crystal & space group & theory & result \\
\hline
BaBe2CdH8 & P-3m1, trigonal & DFT-r2SCAN & distance to the convex hull 84 meV/atom; cohesion energy 2.65 eV atom⁻¹; ρ_calc 3.04 g/cm³ \\
Rb4AgNp3O12 & Im-3m, cubic & DFT-r2SCAN & distance to the convex hull 0.0 meV/atom; cohesion energy 5.20 eV atom⁻¹; ρ_calc 6.91 g/cm³; heat of formation with spin-orbit effects included -2.585 eV atom⁻¹ \\
C19H24N4O2 & P1 & r2SCAN+rVV10 & distance to the convex hull 125 meV/atom; cohesion energy 4.82 eV atom⁻¹; ρ_calc 1.35 g/cm³ \\
C14H14ClN3O & P-1 & r2SCAN+rVV10 & distance to the convex hull 205 meV/atom; cohesion energy 4.95 eV atom⁻¹; ρ_calc 1.39 g/cm³ \\
MgMnMo2N4 & P2/c, monoclinic & DFT-r2SCAN & distance to the convex hull 51 meV/atom; cohesion energy 5.22 eV atom⁻¹; ρ_calc 6.83 g/cm³ \\
LaBeTiN3 & P21/m & DFT-r2SCAN & distance to the convex hull 34 meV/atom; cohesion energy 5.98 eV atom⁻¹; ρ_calc 5.61 g/cm³ \\
FrCe(SO4)2 & P-3, trigonal & r2SCAN+U & distance to the convex hull 0.0 meV/atom; ρ_calc 3.97 g/cm³ \\
KCuHgS2 & P2/c & r2SCAN+rVV10 & distance to the convex hull 49 meV/atom; cohesion energy 3.01 eV atom⁻¹; ρ_calc 5.02 g/cm³; heat of formation with spin-orbit effects included -0.622 eV atom⁻¹ \\